First-principles data

Compound & Space group & Method & Result \\
\hline
IrSn2 & Fm-3m, cubic & PBEsol & unit cell volume (Z = 4) 255.9 Å³; volume per atom 21.33 Å³ \\
Ag2PbSeTe2 & Cmc21, orthorhombic & PET-MAD-S 1.6 (machine-learned potential) & unit cell volume (Z = 4) 783.2 Å³; volume per atom 32.63 Å³ \\
BaCuSnO4 & I4mm, tetragonal & MACE-MPA-0 (machine-learned potential) & unit cell volume 196.4 Å³; number of atoms in the cell 14 \\
Tb4RhIn & F-43m & r²SCAN & unit cell volume 2540 Å³; number of formula units Z 16 \\
SrZn2Ge2 & C2/m & r²SCAN & unit cell volume (Z = 2) 202.3 Å³ \\
BaNd2CoO5 & Immm & PBEsol & unit cell volume (Z = 2) 251.4 Å³; volume per atom 13.97 Å³ \\
Sr2Au3Ag4 & Fmmm & PBEsol & unit cell volume (Z = 4) 753.7 Å³ \\
Pt4Se7Te & Cm, monoclinic & PBE+D3(BJ) & unit cell volume 488.0 Å³; number of formula units Z 2 \\
Sn2OFBr & Cmme, orthorhombic & SevenNet-l3i5 (machine-learned potential) & unit cell volume 427.4 Å³; number of formula units Z 4; volume per atom 21.37 Å³ \\
Zn3Cd5S8 & Pm, monoclinic & HSE06 & unit cell volume 372.9 Å³; number of formula units Z 1 \\
Cs2AuBiI6 & P4/mmm & MACE-MPA-0 (machine-learned potential) & unit cell volume 472.5 Å³; number of formula units Z 1 \\
V3In2N & P4132, cubic & PET-OMat-S (machine-learned potential) & unit cell volume 340.0 Å³; number of formula units Z 4 \\
SrAuCdGe2 & I-4m2, tetragonal & MACE-MPA-0 (machine-learned potential) & unit cell volume (10 atoms) 227.9 Å³ \\
MgY2O4 & Fd-3m & MACE-MPA-0 (machine-learned potential) & unit cell volume 824.1 Å³; number of atoms in the cell 56 \\
NiCo2CuSn4 & C2/m, monoclinic & PBEsol & unit cell volume 270.7 Å³; number of formula units Z 2 \\
Nb3VN4 & Pm-3m, cubic & PBE & unit cell volume 83.32 Å³; number of atoms in the cell 8 \\
CaCuO2 & Cmmm, orthorhombic & r²SCAN & unit cell volume 187.5 Å³; number of formula units Z 4; volume per atom 11.72 Å³ \\
Co(SO4)2 & P1, triclinic & r2SCAN+U & unit cell volume (Z = 3) 445.2 Å³ \\
CsAlO2 & C2/c, monoclinic & r²SCAN & unit cell volume 327.5 Å³; number of formula units Z 4 \\
ScNiP & P-62m, hexagonal & PBE & unit cell volume 126.5 Å³; number of formula units Z 3 \\
ordered W0.5Mo0.5Se2 & C2/m, monoclinic & CHGNet 0.3.0+D3(BJ) (machine-learned potential) & unit cell volume (24 atoms) 477.5 Å³ \\
Mg3ZnO4 & Amm2, orthorhombic & PW91 & unit cell volume 206.1 Å³; number of formula units Z 2 \\
Pd8CuIn2 & C2/m, monoclinic & r²SCAN & unit cell volume (Z = 2) 341.2 Å³; volume per atom 15.51 Å³ \\
Y4Rh3Pd & P4/mmm, tetragonal & HSE06 & unit cell volume 161.8 Å³; number of atoms in the cell 8; volume per atom 20.23 Å³ \\